Simulation summary

| Crystal | Symmetry | Method | Convex hull distance ΔE_hull [meV per atom] | Cohesive energy (E_coh) [eV per atom] | D(EF) [per eV per atom] | Bare electronic specific heat coefficient γ [mJ/(mol K²)] | Crystal density [g/cm³] |
|---|---|---|---|---|---|---|---|
| CoNi8 | I4/mmm | r2SCAN | 0.0 | 4.67 | 0.82 | 17.46 | 9.27 |